Calculated properties

formula; symmetry; functional; remark; net moment [μB per formula unit]
rhombohedral Eu4MgIn3; #166; DFT-r2SCAN; another spin order may be lower; 28.31
tetragonal MgZn2F6; #136; DFT-PBEsol; -; 0.00
orthorhombic Fe6CoPd; #38; PW91; another spin order may be lower; 17.80
rhombohedral CsLi2PuBr6; #146; r²SCAN+rVV10; -; 5.0